Simulation summary

We ran DFT (r2SCAN) on trigonal ordered Hf0.25Zr0.75Sb0.5As0.5 in P3m1, No. 156 and found that its DOS(EF) (with SOC) is 0.26 per eV per atom.
When a film of tetragonal TaO2(110) on orthorhombic Cs2Se3(110) is calculated with r²SCAN+rVV10 with HSE06 band edges (remark: this method failed a lab check: a barrier's change between two metals on one substrate), the n-type barrier height is 1.05 eV and the p-type barrier height is 0.59 eV.
As measured, Co2O3 (hexagonal) has a density of 5.18 g/cm³. We ran r²SCAN+U on orthorhombic Co2O3 (cobalt sesquioxide) in Pbcn, No. 60 and found that its energy above the convex hull is 93 meV per atom and its calculated density is 6.70 g/cm3.
When monoclinic SrGa4O7(3 1 -1) surface in C2/c, No. 15 (terminated by O over GaO) is calculated with DFT (r2SCAN), the surface formation energy is 1.12 J m⁻².